Simulation summary

HfTiN2 [P63/mmc] by r2SCAN -> volume of the conventional unit cell 85.52 Å³, number of formula units Z 2, volume per atom 10.69 Å³
YReNi4 [F-43m] by PBEsol -> volume of the conventional unit cell 316.2 Å³, number of atoms in the cell 24